Simulation summary

At the r2SCAN+rVV10 level, the α2-Ti<sub>3</sub>Al(10-10)/hexagonal MgTe(10-10) interface (remark: this method failed a lab check: work of separation) shows an interfacial work of separation of 1.46 J m⁻².
At the r2SCAN+rVV10 level, the tetragonal BiOI(001)/tetragonal SrWO<sub>4</sub>(001) interface shows an interfacial work of separation of 0.328 J m⁻², a minimum interfacial distance of 3.35 Å and a dipole-induced potential shift at the interface of -0.339 eV.